DFT results

Crystal & Symmetry & Theory & n-type doping limit (E$_{CBM}$ − E$_F$) [eV] \\
\hline
orthorhombic CsAsSe$_2$ & Pbca, orthorhombic & r²SCAN+rVV10 with HSE06 band edges & 0.34 \\
monoclinic barium titanium sulfide Ba$_2$TiS$_4$ & P2$_1$/m, monoclinic & r²SCAN+rVV10 with HSE06 band edges & 0.35 \\